AgCsO [Cmcm] by MACE-MPA-0 (machine-learned potential) => unit-cell volume (12 atoms) 368.7 Å³, volume per atom 30.72 Å³
Mn2Fe6GeAs7 [Pm] by r2SCAN => unit cell volume 233.8 Å³, number of atoms in the cell 16
Hf2Ba2Se3Te3 [P-6m2] by BLYP => cell volume 352.2 Å³, number of atoms in the cell 10
wurtzite CdO [P63mc] by MS2 => cell volume V 64.74 Å³, number of formula units Z 2, volume per atom 16.18 Å³
InSc2S [R-3m] by HSE06 => volume of the conventional unit cell (hexagonal axes) 249.2 Å³, number of atoms in the cell 12
Sc4YN5 [I4/m] by PBEsol => unit cell volume (20 atoms) 236.8 Å³, volume per atom 11.84 Å³
CrGe2F6 [P-1] by rev-vdW-DF2 => unit cell volume (Z = 1) 145.1 Å³, volume per atom 16.12 Å³
PbCd2SeTe2 [Imm2] by r2SCAN => conventional cell volume (12 atoms) 441.3 Å³, volume per atom 36.78 Å³
Mn4BaF11 [P21] by r2SCAN => volume of the unit cell 446.4 Å³, number of atoms in the cell 32, volume per atom 13.95 Å³
BaSrO2 [Cmmm] by HSE06 (remark: doubtful: two programs disagree under PBEsol) => unit cell volume 398.4 Å³, number of atoms in the cell 16, volume per atom 24.90 Å³
Cs3TiF7 [P4/mbm] by r2SCAN => volume of the conventional unit cell (Z = 2) 446.4 Å³
scheelite ReKO4 by PBE => unit-cell volume (24 atoms) 441.1 Å³, volume per atom 18.38 Å³
Ta2VC3 [C2/m] by r2SCAN => cell volume (Z = 4) 253.0 Å³, volume per atom 10.54 Å³
Ir2BaBAs [I4mm] by PBEsol => unit cell volume (10 atoms) 187.9 Å³
TaRuRb2O6 [Imma] by r²SCAN+rVV10 => cell volume V (40 atoms) 586.4 Å³
Fe12LaSi6 [R-3m] by PBE => cell volume (hexagonal axes) 757.5 Å³, number of atoms in the cell 57
Nb3Bi4LiO14 [C2/c] by MACE-MPA-0 (machine-learned potential) => unit cell volume (88 atoms) 1249 Å³, volume per atom 14.20 Å³
GaZnAg2Ba [Imm2] by r2SCAN => unit cell volume (Z = 2) 233.8 Å³, volume per atom 23.38 Å³
wurtzite BeS by PBE+D2 => unit cell volume (Z = 2) 57.06 Å³
cotunnite-type BaBr2 by PBE => volume of the conventional unit cell 425.3 Å³, number of formula units Z 4
TiTaSi [Fmmm] by PET-OMat-S (machine-learned potential) => conventional cell volume 382.0 Å³, number of formula units Z 8
Bi2CsF7 [Immm] by r2SCAN => unit cell volume (40 atoms) 783.2 Å³
FeLaO3 [Pm-3m] by r2SCAN (remark: doubtful) => unit cell volume (5 atoms) 58.54 Å³
α-CaF2 by LDA => volume of the conventional unit cell (Z = 4) 150.6 Å³, volume per atom 12.55 Å³